[r2SCAN meta-GGA] BaRhIr2Ga4 in R-3m, no. 166: abs. cross section per particle volume (small sphere in water, 400–700 nm) = 18 μm²/μm³, abs. cross section per particle volume (small sphere in water, 700–1350 nm) = 6.0 μm²/μm³